Calculated properties

We ran r2SCAN meta-GGA on amorphous Cu64Y23Ti13 (remark: a learned potential made the glass; this method failed its lab check) and found that its total thermal conductivity (600 K) is 9.72 W/(m K). We ran r2SCAN meta-GGA on BaSnWO6 (P312) and found that its mean electron effective mass is 0.73 electron masses. We ran r2SCAN+rVV10 on Ba3BiP (#62) and found that its electron density of states mass is 0.22 m_e, its effective density of conduction states at 300 K is 2.6e+18 per cm³, its distance to the next conduction band is 0.43 eV, its hole mass is 1.6 m_e, its hole density of states mass is 2.2 m_e and its effective density of valence states at 300 K is 8e+19 per cm³. When TlAc2US6 (#146) is calculated with r2SCAN+rVV10, the electron density of states mass is 8.0 m_e, the effective density of conduction states at 300 K is 5.7e+20 per cm³, the distance to the next conduction band of its spin is 0.00 eV, the hole mass is 1.7 m_e, the hole density of states mass is 1.8 m_e and the effective density of valence states at 300 K is 5.9e+19 per cm³. We ran HSE06 with spin–orbit coupling on hole transport in Cs2Se3 (#36) and found that its Seebeck coefficient at 600 K (doping 1e+18 per cm³) is 749 μV/K, its Seebeck coefficient at 600 K (doping 1e+19 per cm³) is 551 μV/K, its Seebeck coefficient at 600 K (doping 1e+20 per cm³) is 353 μV/K and its Seebeck coefficient at 600 K (doping 1e+21 per cm³) is 157 μV/K. We ran r2SCAN meta-GGA on GeSiCSn (#115) and found that its volume is 18.2 Å³ per atom. When CsLiP2O6 (Fdd2) is calculated with r2SCAN meta-GGA, the energy above hull is 0.0 meV/atom, the cohesive energy is 5.07 eV/atom and the density is 3.24 g/cm³. When the (100) face of Tl2CdGeS4 (#121) (7.7 Å thin film) is calculated with r2SCAN meta-GGA, the surface ionization energy is 6.31 eV. We ran r2SCAN+D3(BJ) on C4Cl6Ge2O4Ru (#14) (pressurized to 4 GPa) (remark: doubtful) and found that its hole mass (harmonic mean over directions) is 3.123 m_e. We ran r2SCAN with HSE06 band edges on O on Se's site in RuSe2 (Pa-3) (remark: further charges may be stable) and found that its transition level above valence band (+4/+3) is 0.14 eV, its transition level below conduction band (+4/+3) is 1.11 eV, its transition level above valence band (+3/0) is 0.38 eV and its transition level below conduction band (+3/0) is 0.88 eV. We ran r2SCAN meta-GGA on BaCa (#129) and found that its elastic constant (C11) is 17.6 GPa, its elastic constant (C12) is 6.2 GPa, its elastic constant (C13) is 9.8 GPa, its elastic constant (C33) is 12.3 GPa, its elastic constant (C44) is 10.7 GPa and its elastic constant (C66) is 10.4 GPa. We ran r2SCAN meta-GGA on Sm3InN (Pm-3m) and found that its field gradient Vzz (In) is 0.00 ×10²¹ V/m² and its field gradient Vzz (N) is 0.00 ×10²¹ V/m². When NaTl2NpCl6 (#12) is calculated with r2SCAN+rVV10, the sizes of spin moments (with spin-orbit coupling, Np) is 3.54 μB. When amorphous Ge28Te72 is calculated with r2SCAN with HSE06's shift (remark: a learned potential made the glass), the refractive index at 1550 nm is 4.668. When Dy5Ni2Sb (#140) is calculated with r2SCAN meta-GGA, the highest phonon frequency is 157 cm-1, the mean phonon frequency is 97 cm-1, the Debye temperature of the mean phonon frequency is 186 K, the widest phonon gap is 0 cm-1, the zero point energy is 18.1 meV/atom and the isochoric specific heat at 298 K is 0.186 J/(g K). As measured, HfSe3 (P21/m) has an optical gap of 1.02 eV (ZrSe3 type, diffuse reflectance spectroscopy). When hafnium triselenide (HfSe3) (#11) is calculated with HSE06 hybrid DFT, the calculated band gap is 1.03 eV.